Crystal & Symmetry & Method & Remark & Result \\
\hline
Zn$_3$BeS$_4$ & P-43m & SCAN+rVV10 & - & volume of the conventional unit cell 143.7 Å³; number of atoms in the cell 8 \\
Rh$_3$CoSb$_4$ & Pm & r²SCAN & - & volume of the conventional unit cell (Z = 1) 148.9 Å³; volume per atom 18.61 Å³ \\
Hg$_3$MgSe$_4$ & P-43m & TM & - & volume of the conventional unit cell 227.0 Å³; number of formula units Z 1 \\
CdMgSi$_2$P$_4$ & I-4 & HSE & - & volume of the conventional unit cell 336.2 Å³; number of atoms in the cell 16; volume per atom 21.01 Å³ \\
SrBa$_3$ & Cmmm & HISS & - & volume of the conventional unit cell (8 atoms) 523.2 Å³ \\
GeTi2O6 & C222 & GGA-PBE & - & volume of the conventional unit cell 346.2 Å³; number of atoms in the cell 18 \\
RbLi2SbBr6 & R-3 & PET-OMAD-S (machine-learned potential) & - & volume of the conventional unit cell (hexagonal axes) 1001 Å³; number of atoms in the cell 30; volume per atom 33.38 Å³ \\
AlGaPAs & Pmm2 & GGA-PBEsol & - & volume of the conventional unit cell 86.03 Å³; number of formula units Z 1 \\
FeNaF$_3$ & Cmcm & MACE-MPA-0 (machine-learned potential) & - & volume of the conventional unit cell (20 atoms) 255.7 Å³; volume per atom 12.78 Å³ \\
Co$_5$Se$_4$ & R3m & r²SCAN & - & volume of the conventional unit cell (hexagonal axes, 54 atoms) 1034 Å³; volume per atom 19.14 Å³ \\
Bi$_2$SrO$_6$ & P-31m & GGA-PBEsol & - & volume of the conventional unit cell 143.6 Å³; number of formula units Z 1 \\
Cd$_2$TeS & P-4m2 & GGA-PBEsol & - & volume of the conventional unit cell (4 atoms) 117.0 Å³ \\
Sr$_8$HO$_7$ & Fm-3m & r2SCAN+rVV10 & - & volume of the conventional unit cell (Z = 4) 1092 Å³ \\
LaIrSi3 & I4mm & GGA-PBEsol & - & volume of the conventional unit cell (Z = 2) 177.7 Å³ \\
Ga$_2$CaSe$_2$Te$_2$ & Cccm & rev-vdW-DF2 & - & volume of the conventional unit cell 808.8 Å³; number of atoms in the cell 28 \\
TiPbH$_4$ & R-3m & vdW-DF-cx & - & volume of the conventional unit cell (hexagonal axes, 18 atoms) 195.4 Å³ \\
Sn2SSe & R-3m & TPSS & - & volume of the conventional unit cell (hexagonal axes) 312.6 Å³; number of atoms in the cell 12 \\
CdNi2Al & P4/mmm & GGA-PBEsol & - & volume of the conventional unit cell 52.26 Å³; number of atoms in the cell 4; volume per atom 13.06 Å³ \\
Ru$_2$VAs & Fm-3m & GGA-PBE & - & volume of the conventional unit cell (Z = 4) 223.7 Å³ \\
Al$_4$ScYN$_6$ & Cm & r²SCAN & - & volume of the conventional unit cell 241.5 Å³; number of atoms in the cell 24 \\
Li$_2$KCsTe$_2$ & P-3m1 & r2SCAN-L & doubtful: the cell isn't fully relaxed & volume of the conventional unit cell 199.6 Å³; number of formula units Z 1 \\
Pd$_3$Na & I4/mmm & PET-OMat-S (machine-learned potential) & - & volume of the conventional unit cell (8 atoms) 129.8 Å³ \\
MoHfSi & Pnma & GGA-PBEsol & - & volume of the conventional unit cell (Z = 4) 194.3 Å³ \\
CuNi & R-3m & AM05 & - & volume of the conventional unit cell (hexagonal axes) 129.3 Å³; number of atoms in the cell 12 \\
InSr$_2$Si$_2$ & P4/mbm & r²SCAN & - & volume of the conventional unit cell 265.3 Å³; number of atoms in the cell 10 \\
In$_2$S$_2$Te & R3m & r2SCAN+rVV10 & - & volume of the conventional unit cell (hexagonal axes) 377.8 Å³; number of formula units Z 3; volume per atom 25.19 Å³ \\
RbMn2AuAs2 & I4/mmm & r2SCAN+rVV10 & - & volume of the conventional unit cell (Z = 2) 296.0 Å³; volume per atom 24.67 Å³ \\
GaRh$_2$Ba & R-3m & r²SCAN & - & volume of the conventional unit cell (hexagonal axes) 285.5 Å³; number of formula units Z 3 \\
Ga$_6$FeY$_2$ & Fm-3m & r²SCAN & - & volume of the conventional unit cell 650.0 Å³; number of formula units Z 4 \\
Ru5Rh & C2/m & r²SCAN & - & volume of the conventional unit cell (24 atoms) 324.5 Å³ \\
ZnPbTe$_2$ & R-3m & DFT-LDA & - & volume of the conventional unit cell (hexagonal axes) 329.4 Å³; number of atoms in the cell 12; volume per atom 27.45 Å³ \\
C-type La$_2$O$_3$ & - & HSE & - & volume of the conventional unit cell 1461 Å³; number of atoms in the cell 80; volume per atom 18.26 Å³ \\